crystal & functional & remark & result \\
\hline
amorphous (ZrO2)0.64(TiO2)0.36 & r2SCAN+rVV10 & a learned potential made the glass; this method failed its lab check; its conductivities tend to be low & Allen-Feldman thermal conductivity (600 K) 1.31 W/(m K) \\
amorphous Ge15Te29Se16S40 (at.%) & r2SCAN+rVV10 & a learned potential made the glass; this method failed its lab check; its conductivities tend to be low & Allen-Feldman thermal conductivity (600 K) 0.141 W/(m K) \\
amorphous (SiO2)0.901(Al2O3)0.055(P2O5)0.044 & r2SCAN+rVV10 & a learned potential made the glass; this method failed its lab check; its conductivities tend to be low & Allen-Feldman thermal conductivity (100 K) 0.466 W/(m K); Allen-Feldman thermal conductivity (150 K) 0.650 W/(m K); Allen-Feldman thermal conductivity (200 K) 0.779 W/(m K); Allen-Feldman thermal conductivity (250 K) 0.872 W/(m K); Allen-Feldman thermal conductivity (400 K) 1.04 W/(m K); Allen-Feldman thermal conductivity (500 K) 1.10 W/(m K) \\
amorphous SnO2–In2O3–Ga2O3 (55.1 mol% SnO2, 25.4 mol% In2O3, 19.6 mol% Ga2O3) & r2SCAN+rVV10 & a learned potential made the glass; this method failed its lab check; its conductivities tend to be low & Allen-Feldman thermal conductivity (100 K) 0.441 W/(m K); Allen-Feldman thermal conductivity (150 K) 0.587 W/(m K); Allen-Feldman thermal conductivity (200 K) 0.691 W/(m K); Allen-Feldman thermal conductivity (250 K) 0.763 W/(m K); Allen-Feldman thermal conductivity (400 K) 0.877 W/(m K); Allen-Feldman thermal conductivity (500 K) 0.911 W/(m K) \\
amorphous Hf0.93La0.07O1.087N0.585 & r2SCAN+rVV10 & a learned potential made the glass; this method failed its lab check; its conductivities tend to be low & Allen-Feldman thermal conductivity (100 K) 0.413 W/(m K); Allen-Feldman thermal conductivity (150 K) 0.559 W/(m K); Allen-Feldman thermal conductivity (200 K) 0.671 W/(m K); Allen-Feldman thermal conductivity (250 K) 0.754 W/(m K); Allen-Feldman thermal conductivity (400 K) 0.889 W/(m K); Allen-Feldman thermal conductivity (500 K) 0.931 W/(m K) \\
amorphous Si17Se83 (at.%) & r2SCAN+rVV10 & a learned potential made the glass; this method failed its lab check; its conductivities tend to be low & Allen-Feldman thermal conductivity (100 K) 0.113 W/(m K); Allen-Feldman thermal conductivity (150 K) 0.119 W/(m K); Allen-Feldman thermal conductivity (200 K) 0.123 W/(m K); Allen-Feldman thermal conductivity (250 K) 0.125 W/(m K); Allen-Feldman thermal conductivity (400 K) 0.127 W/(m K); Allen-Feldman thermal conductivity (500 K) 0.128 W/(m K) \\
amorphous Nb35Ta7Te58 oxide & r2SCAN+rVV10 & a learned potential made the glass; this method failed its lab check; its conductivities tend to be low & Allen-Feldman thermal conductivity (100 K) 0.329 W/(m K); Allen-Feldman thermal conductivity (150 K) 0.439 W/(m K); Allen-Feldman thermal conductivity (200 K) 0.515 W/(m K); Allen-Feldman thermal conductivity (250 K) 0.570 W/(m K); Allen-Feldman thermal conductivity (400 K) 0.661 W/(m K); Allen-Feldman thermal conductivity (500 K) 0.691 W/(m K) \\